Calculated properties

hexagonal ditantalum nitride [P-31m], at T = 600 K / r2SCAN meta-GGA (remark: metallic, and in good metals electrons carry most of the heat; by r2SCAN, their part is 25 W/(m K) at 300 K; the lattice part leaves out scattering by electrons, so may be too high) / lattice thermal conductivity κL 16 W m-1 K-1 / κ_lat without phonon-isotope scattering 16 W m-1 K-1 / lattice thermal conductivity at a grain size of 100 nm 11 W m-1 K-1 / lattice contribution to the thermal diffusivity 5.6 mm²/s / volumetric heat capacity at constant volume 2.94 MJ/(m³ K) / anharmonic phonon line width in % of frequency (heat-capacity-weighted average) 0.43
tetragonal zinc phosphide / r2SCAN meta-GGA / high-frequency edge of the phonon DOS 371 cm⁻¹ / highest zone-center longitudinal optical phonon frequency 364 cm⁻¹ / phonon band center 185 cm⁻¹ / Debye temperature θD from the average phonon frequency 354 K / largest gap in the vibrational density of states (VDOS) 18 cm⁻¹ / energy of zero-point lattice vibrations 34.3 meV atom⁻¹; vs lab value: Debye temperature = 284 K (300 K)
non-crystalline SiO2–La2O3 (76.5 mol% SiO2, 23.5 mol% La2O3) / r2SCAN with HSE06's shift (remark: a learned potential made the glass) / n (λ = 633 nm) 1.737
rhombohedral ordered Cd0.375Hg0.125Zn0.5Te [R3m] / Stillinger-Weber (force field) / c44 15.89 GPa / polycrystalline Poisson's ratio ν (Hill average) 0.322 / isotropic aggregate VP 3.496 km s⁻¹ / shear sound speed (polycrystalline) 1.792 km s⁻¹ / Debye temperature from elastic constants 190.3 K
hexagonal ZrZnSi [P-6m2] / r2SCAN meta-GGA / principal EFG component Vzz at the Zr site -1.98 ×10²¹ V/m² / electric field gradient asymmetry η at the zirconium nucleus 0.00 / Zr quadrupolar coupling constant CQ (absolute value) 8.41 MHz / max. NQR freq. (Zr) 2.52 MHz / principal EFG component Vzz at the Zn site -0.11 ×10²¹ V/m² / electric field gradient asymmetry η at the zinc nucleus 0.00
Cr2TiTe2Se2 [Cm] / DFT (PBEsol) / total magnetic moment per atom 0.93 μB per atom
In3SbSe3 [P3m1] / r2SCAN+rVV10 / theoretical density 5.49 g/cm^3 / energy relative to competing phases 12 meV atom⁻¹ / cohesive energy per atom 3.24 eV per atom
hexagonal Ti3Rh2In3 [P-62m] / r2SCAN meta-GGA / room-temperature resistivity 55.0 μΩ cm
monoclinic Sr6NiIr [C2/m] / r2SCAN+rVV10 / unscreened plasma frequency 2.03 eV / r.m.s. Fermi speed 3.51 ×10⁵ m/s / product of electrical resistivity ρ and carrier mean free path λ 44.2 ×10⁻¹⁶ Ω m² / smallest intraband plasma frequency 1.80 eV / maximum Drude plasma frequency 2.31 eV / ρλ along the most favorable axis 33.7 ×10⁻¹⁶ Ω m²
thiospinel CuIr2S4 [Fd-3m] / r2SCAN meta-GGA / 1D u_rms(Cu) at 298 K 0.096 Å / 1D u_rms(Ir) at 298 K 0.069 Å / 1D u_rms(S) at 298 K 0.073 Å
Au8In2Al [C2/m] / r2SCAN meta-GGA / aluminum 3p occupation number per atom 2.5 / DOS-weighted average of E − EF over occupied Al 3p states -4.20 eV
orthorhombic TaNb2Au6In3 [Cmmm] / r2SCAN meta-GGA / theoretical density 14.16 g/cm^3 / average nearest-neighbour interatomic distance 2.900 Å / a-axis length 4.299 Å / unit cell dimension b 12.88 Å / lattice constant c 8.016 Å / average nearest-neighbor distance at the 12-coordinate In site 3.016 Å
monoclinic K2Au2P2Se6 [C2/m] / r2SCAN + spin-orbit coupling (remark: The undoped crystal's own electrons and holes change the coefficient by 10 μV/K or more up to 10¹⁸ per cm³ at 900 K, and the second set's often at heavier doping and lower temperature too. Those values hang on the gap, and on giving electrons and holes the same relaxation time. r2SCAN usually makes a gap too narrow. HSE06 gives these bands a gap of 1.74 eV) / ratio of electrical conductivity to relaxation time along the highest-conductivity axis at 600 K without doping 9.9e-05 ×10¹⁸ per Ω m s / ratio of electrical conductivity to relaxation time along the highest-conductivity axis at 900 K without doping 0.010 ×10¹⁸ per Ω m s / electrical conductivity divided by relaxation time (undoped, second-best conducting axis, 600 K) 3.5e-05 ×10¹⁸ per Ω m s / electrical conductivity divided by relaxation time (undoped, second-best conducting axis, 900 K) 0.0033 ×10¹⁸ per Ω m s / undoped σ/τ along the least conducting axis at 600 K 2.4e-05 ×10¹⁸ per Ω m s / undoped σ/τ along the least conducting axis at 900 K 0.0021 ×10¹⁸ per Ω m s
cubic Ba2AuAs [Fm-3m] / HSE06 hybrid DFT / theoretical band gap 0.94 eV
orthorhombic Rb3Ti2Br9 [Cmc2_1] / HSE06 hybrid DFT / theoretical Eg^dir 2.24 eV
trigonal In2VTe4 [P-3m1] / r2SCAN+rVV10 and PBEsol+U / frequency of the most intense IR-active phonon 142 cm⁻¹ / intensity of the strongest IR band 428 km/mol / sum of infrared (IR) band intensities 599 km/mol / highest polar LO phonon frequency 219 cm⁻¹
RuP [Pnma] / r2SCAN meta-GGA / largest sphere-integrated spin magnetic moment 0.25 μ_B / energy of the most stable non-altermagnetic spin configuration with respect to the most stable altermagnetic one -8.4 meV per magnetic atom
tetragonal Tl2PdF5 [P4/mmm] / r2SCAN meta-GGA / electron effective mass in the ab plane 1.4 mₑ / electron effective mass along the c axis 1.2 mₑ
monoclinic sodium bisulfate [P2_1/c] / r2SCAN shifted to the HSE06 gap / direct optical absorption onset E_onset at 1 μm⁻¹ 8.78 eV / theoretical absorption onset relative to the band gap 1.13 eV / direct optical absorption onset E_onset at 10 μm⁻¹ 9.68 eV / direct contribution to the absorption coefficient at 589 nm 0.00 per μm / theoretical maximum power conversion efficiency of a 0.5 μm thick solar cell from direct absorption 0.0 %
monoclinic RbAgO2 [C2/c] / DFT (PBEsol) / lowest ω_opt(Γ) (< 0 if imaginary) 67.39 cm⁻¹ / average high-frequency dielectric constant 3.756 / directionally averaged long-wavelength refractive index 1.938
kesterite-type Cu2ZnGeTe4, P = 4.5 GPa / r2SCAN meta-GGA / volume change -6.779 %
STAS (Sr3Al3TaSi2O14) / r2SCAN meta-GGA / root mean square atomic displacement (Sr, ∥ c, 298 K) 0.081 Å / rms thermal displacement of Sr atoms normal to the c axis at 298 K 0.083 Å / root mean square atomic displacement (Al, ∥ c, 298 K) 0.067 Å / rms thermal displacement of Al atoms normal to the c axis at 298 K 0.072 Å / root mean square atomic displacement (Ta, ∥ c, 298 K) 0.059 Å / rms thermal displacement of Ta atoms normal to the c axis at 298 K 0.067 Å
monoclinic Ba2(O2)F2 [C2/m] / Meep, on r2SCAN with the gap of HSE06 / wire-grid PER at 193 nm 2.6 dB / wire-grid polarizer transmittance at 193 nm 81 %
orthorhombic PdAg4Au2 [Cmmm] / r2SCAN meta-GGA / average net Bader charge per Pd atom -0.20 e / average net Bader charge per Ag atom 0.14 e / average net Bader charge per Au atom -0.18 e